When orthorhombic Sc₄SnGeN (Cmcm, No. 63) is calculated with r²SCAN, the 11 component of the elastic stiffness tensor in Voigt notation is 191 GPa, the 12 component of the elastic stiffness tensor in Voigt notation is 54.2 GPa, the 13 component of the elastic stiffness tensor in Voigt notation is 44.2 GPa, the 22 component of the elastic stiffness tensor in Voigt notation is 175 GPa, the 23 component of the elastic stiffness tensor in Voigt notation is 55.3 GPa and the 33 component of the elastic stiffness tensor in Voigt notation is 190 GPa.
When orthorhombic TiTa₂W (Immm, No. 71) is calculated with PBEsol, the D(E) averaged from about 0.4 eV below to about 0.4 eV above E_F is 1.168 states/eV per atom and the maximum zone-centre vibrational frequency of the computational cell is 236.5 cm⁻¹.